First-principles data

With r2SCAN+rVV10, we obtain for NaCaBr3 in R-3, No. 148 an energy separation between the two highest valence bands of 0.00 eV. With r2SCAN+rVV10, we obtain for RbLaTeSe in R3m, No. 160 an energy separation between the two highest valence bands of 0.00 eV. Calculations on RbPr2CuS4 in Cmcm, No. 63 with r2SCAN+rVV10 yield an energy separation between the two highest valence bands of 0.00 eV. Calculations on C8H10K2O10 in P2_1/c, No. 14 with r2SCAN+rVV10 yield an energy separation between the two highest valence bands of 0.00 eV. With r2SCAN+rVV10, we obtain for P2TeSe6 in R3, No. 146 an energy separation between the two highest valence bands of 0.39 eV. Calculations on C12H10ClNO2Ru in P-1 with r2SCAN+rVV10 yield an energy separation between the two highest valence bands of 0.00 eV. With r2SCAN+rVV10, we obtain for C15H9N in Fdd2, No. 43 an energy separation between the two highest valence bands of 0.00 eV. With r²SCAN, we obtain for Tl3VO4 in Imm2, No. 44 an energy separation between the two highest valence bands of 1.03 eV. Calculations on CaBr2·6H2O in P321, No. 150 with r2SCAN+rVV10 yield an energy separation between the two highest valence bands of 0.00 eV. Calculations on K3LiZr3S8 in R-3m, No. 166 with r²SCAN yield an energy separation between the two highest valence bands of 0.28 eV. Calculations on Cs4Sm3TmSe8 in R-3m with r2SCAN+rVV10 yield an energy separation between the two highest valence bands of 0.00 eV. Calculations on SrGaAlTe4 in P4/nbm, No. 125 with r2SCAN+rVV10 yield an energy separation between the two highest valence bands of 0.00 eV.